Computed values

Task: estimate the PBEsol+DMFT result for the Ta-Mn-Ni-Rh compound TaMnNi$_5$Rh (Pmmm, No. 47) (uniaxial strain ∥ [010]: -1.6%).
Answer: maximum dynamically screened moment of a d shell in the paramagnetic state 3.638 μB and maximum short-time (τ = 0) d-shell moment 3.782 μB

Q: What does r2SCAN give for the Y-Rh-Pt compound YRhPt$_4$ (Cmmm, No. 65)?
A: The average net Bader charge per Y atom is 1.96 e, the average net Bader charge per Rh atom is -0.07 e and the average net Bader charge per Pt atom is -0.47 e.

Q: What does r2SCAN give for Y$_4$NiSe$_2$S (P2/m, No. 10) (remark: metallic, and in good metals electrons carry most of the heat)?
A: The bulk modulus divided by modulus of rigidity is 1.76, the compressional wave velocity is 4.94 km/s, the transverse sound velocity is 2.81 km/s, the Debye-averaged speed of sound is 3.12 km/s, the Debye temperature is 327 K and the minimum lattice contribution to the thermal conductivity is 0.73 W/m·K.

Task: estimate the r2SCAN result for UIrGe (uranium iridium germanide) (Pnma, No. 62).
Answer: elastic stiffness constant C$_{44}$ 55.6 GPa, elastic stiffness constant C$_{55}$ 56.9 GPa and elastic stiffness constant C$_{66}$ 51.9 GPa

Q: What does r2SCAN give for Zr$_2$TaB$_6$ (zirconium tantalum boride) (P6/mmm, No. 191)?
A: The formation energy is -0.9 eV/atom.

Task: estimate the r2SCAN result for the Ni-Al compound Ni$_5$Al$_2$ (Cccm, No. 66).
Answer: imaginary dielectric function ε$_2$ (interband only) at 3 eV 9.3 and imaginary dielectric function ε$_2$ (interband only) at 5 eV 10

Task: estimate the r2SCAN result for lithium barium orthophosphate (LiBaPO$_4$) (P31c, No. 159) (evaluated at temperature T = 300 K).
Answer: median group velocity of heat-carrying phonons 2.2 km/s

Task: estimate the r²SCAN+rVV10 result for Rb$_3$InS$_3$ (rubidium indium sulfide) (C2/m, No. 12).
Answer: rms displacement of S along the a axis at 298 K 0.149 Å, u$_{rms}$(S) along b at 298 K 0.172 Å and r.m.s. amplitude of thermal vibration of S along the c-axis at T = 298 K 0.156 Å

Task: estimate the r2SCAN result for RbTl(H$_2$PO$_4$)$_2$ (P2$_1$, No. 4).
Answer: formation energy -1.8 eV/atom

Q: What does r2SCAN give for the Ni-Zn-Al compound Ni$_3$Zn$_2$Al$_2$ (R$\bar{3}$m, No. 166)?
A: The average Bader volume of Ni is 16.3 Å3, the average Bader volume of Zn is 13.9 Å3 and the average Bader volume of Al is 6.4 Å3.

Q: What does r²SCAN+U+rVV10 shifted to the HSE06 gap give for CrH$_2$F$_2$ (C2/m, No. 12)?
A: The long-wavelength refractive index is 1.44, the high-frequency dielectric constant ε$_∞$ is 2.09, the real part of the complex refractive index at 589 nm is 1.45, the optical anisotropy Δn in the long-wavelength limit is 0.046, the birefringence Δn at 589 nm is 0.047 and the Abbe number is 63.

Task: estimate the HSE06 + spin-orbit coupling result for electrons in LiAgV2O4F4 (P2/c) (remark: The electrons are so heavy that they may hop rather than move in bands, which the calculation assumes).
Answer: 900 K Seebeck coefficient when doped to 1e+18 carriers per cubic centimeter -864 μV K⁻¹, 900 K Seebeck coefficient when doped to 1e+19 carriers per cubic centimeter -665 μV K⁻¹, 900 K Seebeck coefficient when doped to 1e+20 carriers per cubic centimeter -467 μV K⁻¹ and 900 K Seebeck coefficient when doped to 1e+21 carriers per cubic centimeter -265 μV K⁻¹

Task: estimate the r2SCAN result for the Y-Ag-In compound Y$_4$Ag$_2$In$_5$ (P2/m, No. 10).
Answer: elastic stiffness constant C$_{44}$ 39.9 GPa, elastic stiffness constant C$_{55}$ 30.7 GPa, elastic stiffness constant C$_{66}$ 40.9 GPa, elastic stiffness constant C$_{15}$ -4.5 GPa, elastic stiffness constant C$_{25}$ 4.1 GPa and elastic stiffness constant C$_{35}$ -0.5 GPa

Q: What does r²SCAN + spin-orbit coupling give for valence-band holes in Ca$_4$Sb$_2$Te (I$\bar{4}$2d, No. 122)?
A: The 300 K Seebeck coefficient when doped to 1e+18 carriers per cubic centimeter is 364 μV K⁻¹, the 300 K Seebeck coefficient when doped to 1e+19 carriers per cubic centimeter is 189 μV K⁻¹, the 300 K Seebeck coefficient when doped to 1e+20 carriers per cubic centimeter is 81 μV K⁻¹ and the 300 K Seebeck coefficient when doped to 1e+21 carriers per cubic centimeter is 21 μV K⁻¹.

Q: What does r2SCAN give for NaAu(NO3)4 (P21/c)?
A: The zz component of the Na electric-field-gradient tensor in its principal axis system is 0.94 ×10²¹ V/m², the Na quadrupolar asymmetry parameter η$_Q$ is 0.71, the modulus of the sodium nuclear quadrupole coupling e²Qq/h is 2.37 MHz and the Na NQR frequency ν$_{NQR}$ (highest line) is 1.28 MHz.

Task: estimate the r²SCAN+rVV10 result for MgCd$_2$Se$_3$ (magnesium cadmium selenide) (Imm2, No. 44).
Answer: lattice thermal conductivity along the a axis at 300 K from the Boltzmann transport equation with r2SCAN 5.64 W/m·K, component of the lattice thermal conductivity tensor along b at 300 K (DFT-r2SCAN, BTE) 4.18 W/m·K, phonon thermal conductivity along the c axis at 300 K from r2SCAN Boltzmann transport calculations 4.99 W/m·K, κ-weighted median phonon MFP (r2SCAN, BTE, 300 K) 120.2 nm, isotopically pure average lattice thermal conductivity at 300 K (r2SCAN, BTE) 5.03 W/m·K and fractional four-phonon contribution to the inverse lifetime of heat-carrying phonons at 300 K from Boltzmann transport theory at the r2SCAN level 21.2 %

Task: estimate the r²SCAN+rVV10 result for InAlAs$_2$ (indium aluminum arsenide) (R3m, No. 160) (evaluated at temperature T = 300 K).
Answer: cutoff frequency for 50% of the phonon heat transport in 100 nm grains 78 cm^-1 and cutoff frequency for 90% of the phonon heat transport in 100 nm grains 152 cm^-1

Q: What does r2SCAN give for AgPd$_3$S$_4$ (silver palladium sulfide) (Pm$\bar{3}$n, No. 223)?
A: The formation energy is -0.3 eV/atom.

Q: What does r²SCAN+rVV10 give for a tetragonal CuAl$_2$(211)/orthorhombic Ba$_2$ZnSb$_2$(011) junction (remark: this method failed a lab check: work of separation)?
A: The ideal work of separation is 1.19 J/m².

Q: What does r2SCAN give for zinc selenate (ZnSeO$_4$) (Pmn2$_1$, No. 31)?
A: The splitting of the top two valence bands is 0.00 eV.

Task: estimate the r2SCAN result for CoZn15 (P-6m2).
Answer: volume 14 Å^3/atom

Task: estimate the PBEsol result for LiGa$_3$As$_2$Te$_2$ (P$\bar{4}$m2, No. 115).
Answer: softest optical mode frequency at q = 0 (negative if unstable) 37.97 cm^-1

Q: What does r2SCAN give for LaYZn2Ge2 (P63/mmc)?
A: The Fermi-level DOS projected onto La 5d orbitals (per eV per La atom) is 0.42, the Fermi-level DOS projected onto La 4f orbitals (per eV per La atom) is 0.036, the Fermi-level DOS projected onto Y 4d orbitals (per eV per Y atom) is 0.29, the Fermi-level DOS projected onto Zn 3d orbitals (per eV per Zn atom) is 0.008, the Fermi-level DOS projected onto Ge 4s orbitals (per eV per Ge atom) is 0.003 and the Fermi-level DOS projected onto Ge 4p orbitals (per eV per Ge atom) is 0.080.

Q: What does r2SCAN give for RuRh3Pt4 (C2/m)?
A: The ħω_p is 6.53 eV, the RMS Fermi velocity is 3.97 ×10⁵ m/s, the product of resistivity and mean free path is 5.02 ×10⁻¹⁶ Ω m², the lowest Drude plasma frequency is 6.27 eV, the maximum plasma frequency is 6.85 eV and the ρλ along the most favorable axis is 4.43 ×10⁻¹⁶ Ω m².

Task: estimate the HSE06 result for Au$_2$AlBSe$_4$ (I$\bar{4}$, No. 82).
Answer: theoretical E$_{gap}$ 1.3 eV

Task: estimate the r2SCAN result for the (001) surface of Cu2BeSiS4 (I-42m) (ending in half a plane of Cu over 2 S).
Answer: surface energy 0.7 J/m²

Q: What does r2SCAN give for Eu$_2$(CN$_2$)Br$_2$ (C2/m, No. 12)?
A: The zz component of the N electric-field-gradient tensor in its principal axis system is 1.40 ×10²¹ V/m², the N quadrupolar asymmetry parameter η$_Q$ is 0.19, the modulus of the nitrogen nuclear quadrupole coupling e²Qq/h is 0.691 MHz, the N NQR frequency ν$_{NQR}$ (highest line) is 0.551 MHz, the zz component of the Br electric-field-gradient tensor in its principal axis system is 2.06 ×10²¹ V/m² and the Br quadrupolar asymmetry parameter η$_Q$ is 0.70.

Q: What does r2SCAN give for HfZr3Ni2 (Fmm2)?
A: The average Bader volume of Hf is 19.1 Å3, the average Bader volume of Zr is 17.9 Å3 and the average Bader volume of Ni is 18.1 Å3.

Task: estimate the HSE06 result for K$_3$Tl$_3$PbO$_8$ (potassium thallium lead oxide) (R$\bar{3}$m, No. 166).
Answer: theoretical E$_{gap}$ 2.2 eV

Q: What does r²SCAN + spin-orbit coupling give for negative charge carriers (e⁻) in CaBi$_4$S$_7$ (calcium bismuth sulfide) (Cm, No. 8) (remark: The undoped crystal's own electrons and holes change the coefficient by 10 μV/K or more up to 10¹⁸ per cm³ at 900 K, and the second set's often at heavier doping and lower temperature too. Those values hang on the gap, and on giving electrons and holes the same relaxation time. r2SCAN usually makes a gap too narrow. HSE06 gives these bands a gap of 1.00 eV)?
A: The max. power factor/τ (T = 300 K) is 3.6 ×10¹⁰ W/(m K² s), the max. power factor/τ (T = 600 K) is 7.8 ×10¹⁰ W/(m K² s) and the max. power factor/τ (T = 900 K) is 11 ×10¹⁰ W/(m K² s).

Task: estimate the r2SCAN result for NiMn$_{10}$N$_8$ (nickel manganese nitride) (C2/m, No. 12).
Answer: minimum manganese–nitrogen bond distance d$_{min}$ 1.97 Å and minimum nickel–nitrogen bond distance d$_{min}$ 2.05 Å

Task: estimate the r²SCAN+rVV10 with HSE06 band edges result for R-3m Bi4Se3(0001) on P21/c LaTaO4(001) (remark: this method failed a lab check: a barrier's change between two metals on one substrate).
Answer: Schottky barrier height for electrons 2.29 eV and Schottky barrier height for holes 2.71 eV